DFT results

Crystal; Space group; Functional; NN Ti–O separation [Å]; NN Fe–O separation [Å]; NN Bi–O separation [Å]; NN Sr–O separation [Å]
SrBi3Fe3TiO12; R3; r2SCAN+U; 1.86; 1.95; 2.25; 2.53